1. La2ScAlO6 in R-3, no. 148: DFT-PBEsol conventional cell volume (hexagonal axes, 30 atoms) 357.1 Å³
2. In4Ga2SbAs5 in C2, no. 5: PBE+D3(BJ) cell volume 667.8 Å³, number of atoms in the cell 24